r2SCAN+U predicts that monoclinic Pu3AlCs2O12 in C2/m has a quadrupole coupling size (Al) of 5.03 MHz and a highest NQR line (Al) of 1.51 MHz.